Simulation summary

| crystal | space group | functional | switching energy barrier ΔE (upper limit) [meV atom⁻¹] | upper bound on the polar well depth [meV atom⁻¹] | E_nonpolar − E_polar [meV atom⁻¹] |
|---|---|---|---|---|---|
| InP₄N₇ | Pmn2₁ | r²SCAN | 388 | 215 | 215 |